According to HSE06, Rb2TlCO3F in P21/m, No. 11 (remark: doubtful: the cell and its end members may not have kept one structure) has an alloy formation enthalpy from the P63/m parent compounds Tl3CO3F and Rb3CO3F of -15.26 meV per atom.